{"compound": "MgBe3Ge4P8", "space_group": "C2", "method": "HSE06", "volume of the conventional unit cell (Z = 2) [Å³]": 591.3}